Calculated properties

1. Ti<sub>2</sub>Cr<sub>4</sub>Ge<sub>3</sub>C<sub>3</sub> (C2/c, no. 15): r²SCAN ρλ along the worst axis 40.9 ×10⁻¹⁶ Ω m²
2. La6PtAg5 (Cmmm): r²SCAN ρλ along the worst axis 19.9 ×10⁻¹⁶ Ω m²